Calculated properties

[HSEsol] KTaS4 (P1): magnetic moment per formula unit = 0.00 μB
[DFT (r2SCAN)] Co7Sn (Fm-3m) (remark: another spin order may be lower): magnetic moment per formula unit = 11.78 μB
[DFT-PBEsol] KNi4P3 (P4/mmm): magnetic moment per formula unit = 0.00 μB
[vdW-DF-cx] alpha-Cr2O3: magnetic moment per formula unit = 0.00 μB
[r2SCAN+rVV10] RbSnBi (P-6m2): magnetic moment per formula unit = 0.00 μB
[r2SCAN+rVV10] Mg4ZnTe5 (I-4): magnetic moment per formula unit = 0.00 μB
[r2SCAN+U] MnGe2O6 (P42/mnm): magnetic moment per formula unit = 3.00 μB
[hybrid DFT (HSE06)] Sc2Te3 (Fddd): magnetic moment per formula unit = 0.00 μB